B3LYP gives V2CAs (P63/mmc) a ΘD of 642 K. In the lab, V2CAs (P63/mmc) shows a Debye temperature of 444 K (211 MAX phase, calorimetric).